First-principles data

Ni6CuAu (space group P2/m)
functional: LAK
DOS near E_F (about ±0.2 eV): 0.705 states/eV per atom
spin polarisation near the Fermi level: -58.84 %
largest atomic spin magnetic moment: 0.842 Bohr magnetons